First-principles data

Within HSE06 + SOC, electrons in Ca2InN [Cmcm] is found to have a Seebeck coefficient at 300 K (doping 1e+18 per cm³) of 16 μV/K, a Seebeck coefficient at 300 K (doping 1e+19 per cm³) of 16 μV/K and a Seebeck coefficient at 300 K (doping 1e+20 per cm³) of 16 μV/K.
Within r²SCAN+rVV10, the R3c BiFeO3(11-20)/Pnma Sb2Se3(100) interface is found to have a work of separation of 0.629 J/m², a shortest distance across of 1.98 Å and an interface dipole of 0.205 eV.
the cobalt germanide Co3Ge [Fm-3m] was studied in DFT-r2SCAN, where its net moment equals 1.1 μB/atom.
Sc3Pd4Al4 [Immm] was studied in DFT-r2SCAN, where its permittivity at 633 nm (ε1) equals -8.3 and its permittivity at 633 nm (ε2) equals 21.
Within DFT-r2SCAN, MnRhPtGa [Pmmm] is found to have an electrons per atom (filled shells, Mn 3d) of 5.5, a band centre from the Fermi level (filled shells, Mn 3d) of -2.87 eV, an electrons per atom (filled shells, Rh 4d) of 8.5, a band centre from the Fermi level (filled shells, Rh 4d) of -2.58 eV, an electrons per atom (filled shells, Pt 5d) of 9.0 and a band centre from the Fermi level (filled shells, Pt 5d) of -3.80 eV.
Within DFT-HSE06, OsBr6Cl2 [P21/c] is found to have a computed band gap of 1.3 eV.
Within DFT-HSE06, the Ba–Mg complex (Ba_Hf–Mg_Hf) in baddeleyite-type HfO2 is found to have a binding energy (positive if they attract) (Ba_Hf(-2) + Mg_Hf(-2) → Ba_Hf–Mg_Hf(-4)) of -0.31 eV.
Within DFT-r2SCAN, Zr4NiZn intermetallic [I422] is found to have a permittivity at 633 nm (ε1) of -7.7 and a permittivity at 633 nm (ε2) of 18.
Ca5In2 intermetallic [R-3m] was studied in DFT-r2SCAN, where its elastic constant (C11) equals 55.0 GPa, its elastic constant (C12) equals 24.3 GPa, its elastic constant (C13) equals 10.4 GPa, its elastic constant (C33) equals 60.6 GPa, its elastic constant (C44) equals 21.8 GPa and its elastic constant (C14) equals -0.9 GPa.
Within DFT-r2SCAN, HfZrAu intermetallic [P4/mmm] is found to have a plasma frequency of 3.57 eV, a rms Fermi velocity of 5.24 ×10⁵ m/s, a resistivity times mean free path of 21.8 ×10⁻¹⁶ Ω m², a lowest plasma frequency of 3.15 eV, a highest plasma frequency of 3.77 eV and a resistivity times mean free path along best axis of 19.6 ×10⁻¹⁶ Ω m².
the tantalum niobium vanadium telluride TaNb2VTe8 [R3m] was studied in r²SCAN+rVV10, where its elastic constant (C11) equals 103 GPa, its elastic constant (C12) equals 28.6 GPa, its elastic constant (C13) equals 14.3 GPa, its elastic constant (C33) equals 35.6 GPa, its elastic constant (C44) equals 14.7 GPa and its elastic constant (C14) equals 3.4 GPa.
Within DFT-r2SCAN, Ni3SnSb5 [P2/m] is found to have an energy of formation of -0.2 eV/atom.